Within DFT-PBEsol, tetragonal ordered Ni<sub>3</sub>Sn<sub>0.25</sub>Si<sub>0.75</sub> (P4/mmm, tetragonal) is found to have a volume per atom of 10.9 Å³ per atom.
Within r2SCAN+rVV10, tetragonal Cd<sub>2</sub>AuGaTe<sub>4</sub> (I-42m, tetragonal) is found to have a volume per atom of 32.0 Å³ per atom.